First-principles data

Formula; Symmetry; Theory; Linear specific heat coefficient γ [mJ/(mol K²)]
MgTi2Au3; P4/mmm; PBEsol+DMFT; 22.482
RuPt; P4/mmm; PBEsol+DMFT; 7.344